GGA-PBEsol predicts that shcherbinaite (V₂O₅) (+2.25% shear strain between [010] and [100]) has a static k value of 17. Experimentally, unstrained V2O5 (Pmmn) has a static permittivity of 13.8.